According to HSE06+D3, C8H8N18O8 in P-1 has a unit-cell volume (42 atoms) of 436.8 Å³.
At the EAM (force field) level, FeCu2Pt in P4/mmm shows a unit cell volume (Z = 1) of 47.64 Å³.